Simulation summary

| Formula | Symmetry | Theory | Result |
|---|---|---|---|
| α-trimagnesium dibismuthide | P-3m1 | PBEsol+D3(BJ) | volume of the conventional unit cell 130.9 Å³; number of atoms in the cell 5; volume per atom 26.18 Å³ |
| Ti2TcFe | Fm-3m | r2SCAN meta-GGA | unit-cell volume (Z = 4) 223.0 Å³ |
| Zr3I2Cl | Cm | optB86b-vdW | unit cell volume (24 atoms) 653.8 Å³ |
| Ca2AlTaO6 | Fm-3m | SevenNet-0+D3(BJ) (machine-learned potential) | unit cell volume 454.9 Å³; number of atoms in the cell 40 |
| ZrGe2O6 | C222 | rigid-ion Morse (force field) | cell volume 364.0 Å³; number of formula units Z 2 |
| B2 iron monoaluminide | - | AM05 | unit-cell volume 23.03 Å³; number of formula units Z 1 |
| BiCuOTe (bismuth copper oxytelluride) | P4/nmm | DFT-LDA | unit cell volume 147.3 Å³; number of atoms in the cell 8 |
| ReAlSi | P4/nmm | PET-OMAD-S (machine-learned potential) | volume of the unit cell (Z = 2) 80.74 Å³ |
| MgCd4O5 | I-4m2 | DFT (PBEsol) | cell volume V 306.5 Å³; number of formula units Z 2; volume per atom 15.33 Å³ |
| LaIr2Ga2 | P4/nmm | DFT (PBEsol) | unit-cell volume 185.5 Å³; number of atoms in the cell 10 |
| antiperovskite Rb3OBr | - | WC | unit cell volume (Z = 1) 162.7 Å³; volume per atom 32.55 Å³ |
| TiCr2VC2 | P63/mmc | PET-OMat-S (machine-learned potential) | cell volume (Z = 2) 128.9 Å³; volume per atom 10.75 Å³ |